Computed values

With r2SCAN+rVV10, we obtain for fcc Pd (100) on an orthorhombic CaZrO3 (010) substrate (remark: this method failed a lab check: work of separation) an interfacial work of separation of 1.69 J/m2.

Calculations on GaIrS2Sn in Cm with r2SCAN yield an E_hull of 76 meV/atom, a cohesive energy of 4.39 eV/atom, a density of 7.41 g/cm^3 and a formation energy with SOC of -0.555 eV/atom.